First-principles data

ZrAl3-type Pd3In (I4/mmm), evaluated at temperature T = 600 K by DFT-r2SCAN -> force from third-order IFCs as % of that from second-order IFCs at classical thermal displacements 27, percentage share of four-phonon interactions in the scattering of heat-conducting phonons 20, coherences' conductivity κC as a percentage of total lattice thermal conductivity 20
Co2TeO3 (C2/c), evaluated at temperature T = 300 K by r²SCAN+U -> force from third-order IFCs as % of that from second-order IFCs at classical thermal displacements 19, percentage share of four-phonon interactions in the scattering of heat-conducting phonons 8, coherences' conductivity κC as a percentage of total lattice thermal conductivity 5